Zr3Al2C2 (R-3m) was studied in DFT (r2SCAN), where its conventional cell volume (hexagonal axes, 21 atoms) equals 346.9 Å³. intermetallic Li3Zn2Sn4 (P6_3/mmc) was studied in DFT-PBE, where its unit-cell volume equals 401.4 Å³, its number of formula units Z equals 2 and its volume per atom equals 22.30 Å³. Within PET-OMAD-S (machine-learned potential), In3Ga5Sb8 (Pm) is found to have a unit cell volume of 492.4 Å³ and a number of formula units Z of 1. intermetallic ZrRu (Cmcm) was studied in DFT (r2SCAN), where its unit-cell volume equals 281.9 Å³ and its number of formula units Z equals 8. Within DFT (r2SCAN), BaCu4P2 (R-3m) is found to have a conventional cell volume (hexagonal axes) of 348.6 Å³, a number of atoms in the cell of 21 and a volume per atom of 16.60 Å³. Within DFT (LDA), the chromium silicide Cr3Si (Pm-3n) is found to have a unit cell volume (Z = 2) of 87.40 Å³. Within PET-OMat-S (machine-learned potential), Heusler Ru2FeSn is found to have a unit cell volume of 241.7 Å³ and a number of formula units Z of 4. double perovskite Sr2CrSbO6 (C2/m) was studied in PET-OMat-S (machine-learned potential), where its cell volume V equals 255.3 Å³, its number of atoms in the cell equals 20 and its volume per atom equals 12.76 Å³.